DFT results

r²SCAN+SOC run on Ag1 Mg1 Sn1 (#139), (110) face, 9.0 Å film finished: near-Fermi-level density of states (DOS, window half-width ≈ 0.2 eV) = 0.265 states/eV per atom